Computed values

rev-vdW-DF2 gives zinc cyanamide (R$\bar{3}$m) a unit cell volume (hexagonal axes) of 128.4 Å³ and a number of atoms in the cell of 12.
DFT (PBEsol) predicts that Pb$_{3}$BPO$_{3}$ (P6$_{3}$/mmc) has a unit cell volume of 284.7 Å³ and a number of formula units Z of 2.